Computed values

1. NbNi4Ag (F-43m): r²SCAN smallest nickel–nickel separation d_min 2.36 Å, nearest-neighbour bond length d(Nb–Ni) 2.77 Å, nearest-neighbour bond length d(Ni–Ag) 2.77 Å
2. GaAlAsP (R3m): r²SCAN nearest-neighbour bond length d(Al–P) 2.37 Å, nearest-neighbour bond length d(Ga–P) 2.40 Å, nearest-neighbour bond length d(Al–As) 2.43 Å
3. ScGaO3 (#148): r²SCAN nearest-neighbour bond length d(Ga–O) 1.95 Å, nearest-neighbour bond length d(Sc–O) 2.04 Å
4. Rb2NpW3O12 (R-3m): r²SCAN nearest-neighbour bond length d(W–O) 1.89 Å, nearest-neighbour bond length d(Np–O) 2.21 Å, nearest-neighbour bond length d(Rb–O) 3.13 Å
5. SrMnO2I (#63): r2SCAN+U nearest-neighbour bond length d(Mn–O) 1.90 Å, nearest-neighbour bond length d(Sr–O) 2.54 Å, nearest-neighbour bond length d(Mn–I) 3.32 Å
6. Ba4FeRh2O9 (P321): r2SCAN+U nearest-neighbour bond length d(Rh–O) 1.99 Å, nearest-neighbour bond length d(Fe–O) 2.08 Å, nearest-neighbour bond length d(Ba–O) 2.56 Å
7. C11H12F6 (P-1): r2SCAN+rVV10 nearest-neighbour bond length d(C–H) 1.08 Å, smallest carbon–carbon separation d_min 1.35 Å, nearest-neighbour bond length d(C–F) 1.35 Å
8. Ba3In2Sn3 (#63): r²SCAN nearest-neighbour bond length d(In–Sn) 2.99 Å, nearest-neighbour bond length d(Ba–Sn) 3.44 Å, nearest-neighbour bond length d(Ba–In) 3.59 Å
9. KAgHgSe2 (#12): r2SCAN+rVV10 nearest-neighbour bond length d(Hg–Se) 2.55 Å, nearest-neighbour bond length d(Ag–Se) 2.62 Å, nearest-neighbour bond length d(K–Se) 3.22 Å
10. C5H3BrO2 (#14): r2SCAN+rVV10 nearest-neighbour bond length d(C–H) 1.08 Å, nearest-neighbour bond length d(C–O) 1.22 Å, smallest carbon–carbon separation d_min 1.35 Å, nearest-neighbour bond length d(C–Br) 1.88 Å
11. Zr6SnTe (Pm-3): r²SCAN smallest zirconium–zirconium separation d_min 2.77 Å, nearest-neighbour bond length d(Zr–Sn) 3.13 Å, nearest-neighbour bond length d(Zr–Te) 3.15 Å
12. Sc2Mn2Ge2C (#12): r²SCAN nearest-neighbour bond length d(Mn–C) 1.86 Å, nearest-neighbour bond length d(Sc–C) 2.41 Å, nearest-neighbour bond length d(Mn–Ge) 2.42 Å